formula  symmetry  theory  colour CIELAB (L*)  colour CIELAB (a*)  colour CIELAB (b*)  colour CIELAB (C*)
CaMnFeC2  No. 119  DFT-r2SCAN  67  4  1  4
LaNi2P2  No. 139  DFT-r2SCAN  71  9  -1  9
Hf2AuGa3  No. 8  DFT-r2SCAN  76  -1  0.00  1
Nb6CoAs2  No. 189  DFT-r2SCAN  79  1  3  3
La2Ni  No. 63  DFT-r2SCAN  82  -1  4  4
ReCoB  No. 62  DFT-r2SCAN  83  0.00  7  7
Ti2PdPtZn4  No. 115  DFT-r2SCAN  75  3  7  8
Sc2RhGa  P4/mmm  DFT-r2SCAN  75  1  4  4
Ti3GaO  Cmcm  DFT-r2SCAN  77  -1  3  3
Ca4AlGe3  No. 25  DFT-r2SCAN  69  -1  -7  7
SrIn5Al  No. 123  DFT-r2SCAN  89  1  4  4
Y3Mg3IrCuAg  No. 174  DFT-r2SCAN  80  4  4  5
Ti3AuO  Cmcm  DFT-r2SCAN  80  1  2  3
La2Zn15Ga2  R-3m  DFT-r2SCAN  87  -1  -1  2
Hf2PdSb  No. 11  DFT-r2SCAN  71  2  1  2
WRhZn  No. 129  DFT-r2SCAN  84  -1  4  4
Ba5GeBr5  C2/m  r2SCAN+rVV10  46  1  6  6
BaMgZnAl2  No. 44  DFT-r2SCAN  80  1  3  3
Tm3Cu4Sn4  No. 12  DFT-r2SCAN  76  -2  -2  2
Fe6Ga  No. 166  DFT-r2SCAN  78  1  4  4
PrZn3  No. 62  DFT-r2SCAN  79  3  -1  3
Rh3Ir4  No. 139  DFT-r2SCAN  91  -1  1  2
Dy2Pd2In  No. 127  DFT-r2SCAN  75  3  0.00  3
ScNbRh6  No. 225  DFT-r2SCAN  85  0.00  4  4